r²SCAN+U gives monoclinic BaCu3Ni4(P2O7)4 [P2, #3] a net magnetic moment of 0.00 μB per atom.
GGA-PBEsol predicts that cubic Rb3Pt4Tl4 [I-43m, #217] has a net magnetic moment of 0.00 μB per atom.
r²SCAN predicts that LuCo3P2 [Pmmn] has a net magnetic moment of 0.18 μB per atom.
r²SCAN predicts that monoclinic BeSiPON3 [P2_1/m, #11] has a net magnetic moment of 0.00 μB per atom.
r²SCAN predicts that monoclinic Hf3Mn2Ga4 [C2/m, #12] has a net magnetic moment of 0.00 μB per atom.
r²SCAN+rVV10 predicts that Li2Al2GeTe6 [I-42d] has a net magnetic moment of 0.00 μB per atom.
HSEsol gives the (101) face of tetragonal MnAu4Ag [P4/mmm, #123] (9.4 Å thick film) (remark: not the ground state) a net magnetic moment of 0.78 μB per atom.
r²SCAN gives ScCuZnAsP [P3m1] a net magnetic moment of 0.00 μB per atom.
HSE06+D3 gives Cd2SeS [P3m1] a net magnetic moment of 0.00 μB per atom.
r²SCAN predicts that trigonal CuCdZnF6 [P-31c, #163] has a net magnetic moment of 0.00 μB per atom.
GGA-PBEsol predicts that orthorhombic Sr6Ni [Cmcm, #63] has a net magnetic moment of 0.00 μB per atom.
r²SCAN predicts that monoclinic Hf2Ti3As2 [C2/m, #12] has a net magnetic moment of 0.00 μB per atom.
r²SCAN+U predicts that monoclinic Li3MnO2F2 [Cc, #9] has a net magnetic moment of 0.00 μB per atom.
r²SCAN+U predicts that Cs2UOCl5 [I4mm] has a net magnetic moment of 0.11 μB per atom.
r²SCAN+U gives monoclinic Cs5Ce2Cl12 [C2/m, #12] a net magnetic moment of 0.05 μB per atom.
GGA-PBEsol predicts that orthorhombic Co2Pd3Fe [Pmm2, #25] (under uniaxial strain of -1.5% in the [001] direction, other dimensions fixed) has a net magnetic moment of 1.26 μB per atom.